{"formula": "Sc3NbFe4Co2Be2", "sg": "Cm", "xc": "BEEF-vdW", "crystallographic density Dx [g cm⁻³]": 6.07, "Fermi-level density of states [per eV per atom]": 0.51}